Computed values

[r2SCAN+rVV10] amorphous Si26.9B12.2Al2.9O20.9N37.1 (remark: a learned potential made the glass): vibrational entropy at 300 K = 1.26 k_B per atom, zero-point energy = 116 meV/atom
[r²SCAN] D024 TiPt3 (space group P63/mmc): isochoric heat capacity (50 K) = 35.6 J/(mol K), isochoric heat capacity (100 K) = 71.6 J/(mol K), isochoric heat capacity (200 K) = 91.2 J/(mol K), isochoric heat capacity (298 K) = 95.6 J/(mol K), isochoric heat capacity (600 K) = 98.8 J/(mol K), isochoric heat capacity (1000 K) = 99.2 J/(mol K)
[PBEsol+DMFT] Co2AlSi (space group Fm-3m, No. 225), +0.8% (110) biaxial strain: electronic heat capacity coefficient γ = 22.112 mJ/(mol K²)
[PBEsol+DMFT] Hf3Ti3Ru4Ir2 (space group P4/mmm): electronic heat capacity coefficient γ = 16.78 mJ/(mol K²)
[PBEsol+DMFT] γ′-TiCo3, -2.4% (110) biaxial strain: electronic heat capacity coefficient γ = 22.140 mJ/(mol K²)
[r²SCAN] Zn3GaAl (space group C2/m): energy above hull = 113 meV/atom, cohesive energy = 2.06 eV/atom, states at Fermi level = 0.27 per eV per atom, unenhanced Sommerfeld coefficient = 3.25 mJ/(mol K²), density = 5.89 g/cm³
[r²SCAN] Ba2(BO3)Br (space group P-3m1, No. 164): isochoric heat capacity (50 K) = 49.0 J/(mol K), isochoric heat capacity (100 K) = 88.9 J/(mol K), isochoric heat capacity (200 K) = 119.0 J/(mol K), isochoric heat capacity (298 K) = 135.1 J/(mol K), isochoric heat capacity (600 K) = 158.2 J/(mol K), isochoric heat capacity (1000 K) = 167.3 J/(mol K)
[r²SCAN] Y2Ni8P (space group Amm2): energy above hull = 16 meV/atom, cohesive energy = 4.95 eV/atom, states at Fermi level = 0.68 per eV per atom, unenhanced Sommerfeld coefficient = 17.6 mJ/(mol K²), density = 7.56 g/cm³
[r2SCAN+U] MgMo2O5 (space group Cmcm, No. 63): isochoric heat capacity (50 K) = 16.8 J/(mol K), isochoric heat capacity (100 K) = 55.2 J/(mol K), isochoric heat capacity (200 K) = 117.6 J/(mol K), isochoric heat capacity (298 K) = 150.4 J/(mol K), isochoric heat capacity (600 K) = 184.0 J/(mol K), isochoric heat capacity (1000 K) = 193.6 J/(mol K)
[PBEsol+DMFT] RuIr2Co (space group Cm, No. 8), (010)-oriented surface, film 4.0 angstroms in thickness: electronic heat capacity coefficient γ = 37.036 mJ/(mol K²)
[r²SCAN] Sc3Cu2 (space group P4/mbm, No. 127): energy above hull = 68 meV/atom, cohesive energy = 4.14 eV/atom, states at Fermi level = 0.98 per eV per atom, unenhanced Sommerfeld coefficient = 11.60 mJ/(mol K²), density = 4.59 g/cm³
[PBEsol+DMFT] MoO2 (space group Pa-3): electronic heat capacity coefficient γ = 47.73 mJ/(mol K²)
[r2SCAN, harmonic] ilmenite-type ZnTiO3 (space group R-3): ratio of the lowest phonon gap's upper edge to its lower (1 if there is no gap) by r2SCAN = 1, zero-point energy by r2SCAN = 67.2 meV per atom, vibrational entropy at 298 K by r2SCAN = 91.5 J/(mol K); vs experiment: standard entropy = 95 J/(mol K) (298 K)
[r2SCAN+rVV10] amorphous zinc tungsten magnesium gallium oxide (Zn0.66W0.18Mg0.09Ga0.07O1.395) (remark: a learned potential made the glass): vibrational entropy at 300 K = 2.71 k_B per atom, zero-point energy = 64.7 meV/atom
[PBEsol+DMFT] Fe3GaC2 (space group P63/mmc, No. 194): electronic heat capacity coefficient γ = 46.764 mJ/(mol K²)
[PBEsol+DMFT] ordered Zr0.5Ti0.5Co (space group Fm-3m, No. 225), -1.6% (111) biaxial strain: electronic heat capacity coefficient γ = 10.106 mJ/(mol K²)